With PBEsol+DMFT, we obtain for triclinic PdO2F5 (P1, triclinic) (-1.2% uniaxial strain along [001]) a linear specific heat coefficient γ of 35.784 mJ/(mol K²).
With PBEsol+DMFT, we obtain for tetragonal Ba2TiS2Te2 (I4/mmm, tetragonal) (on the lattice of Ba2ZrS2Te2) a linear specific heat coefficient γ of 2.625 mJ/(mol K²).
Calculations on orthorhombic Mn2B2Si (Cmmm, orthorhombic) (-1.6% biaxial strain in the (001) plane) with PBEsol+DMFT yield a linear specific heat coefficient γ of 11.290 mJ/(mol K²).
With PBEsol+DMFT, we obtain for Hf2V2SiGe (I4mm) a linear specific heat coefficient γ of 8.802 mJ/(mol K²).
With PBEsol+DMFT, we obtain for cubic HfRuNiAl (F-43m, cubic) a linear specific heat coefficient γ of 7.428 mJ/(mol K²).
With PBEsol+DMFT, we obtain for orthorhombic NiAl (Pmmn, orthorhombic) a linear specific heat coefficient γ of 3.164 mJ/(mol K²).
Calculations on orthorhombic TaNb2WTe8 (Imm2, orthorhombic) with PBEsol+DMFT yield a linear specific heat coefficient γ of 22.86 mJ/(mol K²).
Calculations on BaVNiP2 (I-4m2) (-0.8% biaxial strain in the (110) plane) with PBEsol+DMFT yield a linear specific heat coefficient γ of 27.810 mJ/(mol K²).
Calculations on hexagonal Y2Co3Ru3Ni4 (P6/mmm, hexagonal) (1 + 1 superlattice) with PBEsol+DMFT yield a linear specific heat coefficient γ of 92.17 mJ/(mol K²).
Calculations on the (001) surface of FeCo2Al8 (Immm) (10.6 Å film) with PBEsol+DMFT (remark: not the ground state) yield a linear specific heat coefficient γ of 13.86 mJ/(mol K²).
Calculations on rhombohedral Pb2ZrNbO6 (R3m, rhombohedral) with PBEsol+DMFT yield a linear specific heat coefficient γ of 12.53 mJ/(mol K²).
With PBEsol+DMFT, we obtain for L12 TiPd3 a linear specific heat coefficient γ of 4.012 mJ/(mol K²).
Calculations on HfTaV2C4 (C2/m) (+1.5% uniaxial strain along [100]) with PBEsol+DMFT yield a linear specific heat coefficient γ of 9.792 mJ/(mol K²).
Calculations on tetragonal Hf8FeCoZn2 (I4/mmm, tetragonal) with PBEsol+DMFT yield a linear specific heat coefficient γ of 32.96 mJ/(mol K²).
Calculations on V3Te2 (I4/mmm) with PBEsol+DMFT yield a linear specific heat coefficient γ of 11.775 mJ/(mol K²).
With PBEsol+DMFT, we obtain for γ-TiAl a linear specific heat coefficient γ of 5.896 mJ/(mol K²).
Calculations on hexagonal RuB (P-6m2, hexagonal) (-1.6% uniaxial strain along [11-20]) with PBEsol+DMFT yield a linear specific heat coefficient γ of 1.358 mJ/(mol K²).
Calculations on monoclinic Fe2PdMn2Co4 (C2/m, monoclinic) with PBEsol+DMFT yield a linear specific heat coefficient γ of 106.65 mJ/(mol K²).
With PBEsol+DMFT, we obtain for rhombohedral Cr2MoMn (R-3m, rhombohedral) a linear specific heat coefficient γ of 23.940 mJ/(mol K²).
Calculations on hexagonal BaPt3Ni2 (P6/mmm, hexagonal) with PBEsol+DMFT yield a linear specific heat coefficient γ of 23.388 mJ/(mol K²).
Calculations on tetragonal Co4Ni3Ga (I4/mmm, tetragonal) (+0.5% biaxial strain in the (001) plane) with PBEsol+DMFT yield a linear specific heat coefficient γ of 116.72 mJ/(mol K²).
Calculations on hexagonal Zr6CrSb2 (P-62m, hexagonal) with PBEsol+DMFT yield a linear specific heat coefficient γ of 17.928 mJ/(mol K²).
With PBEsol+DMFT, we obtain for monoclinic Co2Ag2Ir3 (Cm, monoclinic) (-0.8% biaxial strain in the (001) plane) a linear specific heat coefficient γ of 50.743 mJ/(mol K²).
Calculations on Ni7Cd (Fm-3m) with PBEsol+DMFT yield a linear specific heat coefficient γ of 122.56 mJ/(mol K²).
Experiment gives NbN (phase not stated) a Sommerfeld coefficient of 2.6 mJ/(mol K²) (low-temperature specific heat). With PBEsol+DMFT, we obtain for WC-type NbN a linear specific heat coefficient γ of 0.290 mJ/(mol K²).
With PBEsol+DMFT, we obtain for VS2 (P42/mnm) (+2.25% shear strain between [001] and [110]) a linear specific heat coefficient γ of 9.387 mJ/(mol K²).
Calculations on cubic TiNi4Ag (F-43m, cubic) (at 10 GPa) with PBEsol+DMFT yield a linear specific heat coefficient γ of 12.630 mJ/(mol K²).
Calculations on rhombohedral ZnMoO3 (R3c, rhombohedral) with PBEsol+DMFT yield a linear specific heat coefficient γ of 15.635 mJ/(mol K²).
With PBEsol+DMFT, we obtain for hexagonal Ti2Se (P63/mmc, hexagonal) (on the lattice of Zr2Se) a linear specific heat coefficient γ of 8.253 mJ/(mol K²).
With PBEsol+DMFT, we obtain for the (10-10) facet of trigonal Pt2PdSn6 (P-3m1, trigonal) (3.9 Å film) a linear specific heat coefficient γ of 8.226 mJ/(mol K²).
With PBEsol+DMFT, we obtain for orthorhombic Y2NiP (Amm2, orthorhombic) a linear specific heat coefficient γ of 7.444 mJ/(mol K²).
With PBEsol+DMFT, we obtain for VIrO4 (Cmmm) a linear specific heat coefficient γ of 30.048 mJ/(mol K²).